DFT results

SnCrRh2 (space group I4/mmm); r²SCAN; enthalpy of formation -0.4 eV atom⁻¹
IrRhSr2O8 (space group P-1); r²SCAN; energy separation to the next valence band of the same spin 0.22 eV
La2GaSi3 (space group Pmm2); r²SCAN; average Bader charge of La 1.39 e; average Bader charge of Ga -0.50 e; average Bader charge of Si -0.76 e
ZnCaOSe (space group P6_3mc); r²SCAN; bulk modulus B0 69 GPa